Calculated properties

rhombohedral CaB₂SiO₆ (R3̄), +2% equibiaxial strain in (112̄0), other strain components zero | DFT (r2SCAN) | lowest optical phonon at the zone centre (negative if imaginary) 170.7 cm⁻¹ | mean electronic relative permittivity 2.946 | long-wavelength refractive index (mean over directions) 1.716
orthorhombic VRh (Cmmm), uniaxial [001] strain of +1.6% | DFT (LDA) | lowest optical phonon at the zone centre (negative if imaginary) 139.7 cm⁻¹